N12-SX predicts that the lithium scandium tin oxide LiScSn2O6 [R3] has an effective mass of electrons of 0.44 m₀.
r²SCAN+rVV10 gives SiAs4Te7 [P-3m1] a volume per atom of 27.4 Å³ per atom.
r2SCAN gives the gallium hafnium sulfide GaHf5S8 [C2/m] a plasma frequency of 2.28 eV, a Fermi velocity vF (rms) of 2.77 ×10⁵ m/s, a resistivity–mean free path product (ρλ) of 28.8 ×10⁻¹⁶ Ω m², a minimum plasma energy ħω_p of 1.31 eV, a Drude plasma energy (maximum over directions) of 3.35 eV and a ρλ product along the best axis of 14.0 ×10⁻¹⁶ Ω m².
PBEsol predicts that Ga5AsSb4 [Imm2] has a VRH shear modulus G of 32.55 GPa, an E_VRH of 81.34 GPa, a Poisson's ratio νH in the Hill approximation of 0.249, an empirically predicted hardness HV of 4.915 GPa, an isotropic aggregate VP of 4.195 km/s and a shear sound speed (polycrystalline) of 2.424 km/s.
r²SCAN shifted to the HSE06 gap predicts that the thallium silver zinc fluoride Tl4AgZn3F12 [Im-3m] has a refractive index in the long-wavelength limit of 1.95, an electronic contribution to the dielectric constant of 3.79, a real refractive index (589 nm) of 2.17, a direct optical absorption onset E_onset at 1 μm⁻¹ of 1.58 eV, a computed absorption onset energy minus bandgap of 0.13 eV and a direct optical absorption onset E_onset at 10 μm⁻¹ of 2.12 eV.
r2SCAN predicts that the strontium nickel antimonide SrNi4Sb2 [I4/mcm] has a formation energy per atom of -0.36 eV atom⁻¹.
HSE06 predicts that P on N's site in h-BN [P63/mmc] has a zero-phonon energy for hole capture at a centre of charge -1 of 4.90 eV, a lattice reorganization energy λ (h⁺ capture, initial q = -1) of 0.64 eV, a mean phonon energy ħω for hole capture at q = -1 of 84 meV, a lower bound on the Huang–Rhys factor S for hole capture in charge state -1 of 7.6, a classical hole capture barrier from the configuration coordinate diagram (initial charge -1) of 7.05 eV and a peak emission energy Eem for hole capture at charge -1 (if radiative) of 4.26 eV.
r²SCAN+D3(BJ) gives a neutral Rb-on-Au antisite in RbK3Au2P2 [Pm] (32-atom cell, from the pure elements) an E_f of 2.08 eV.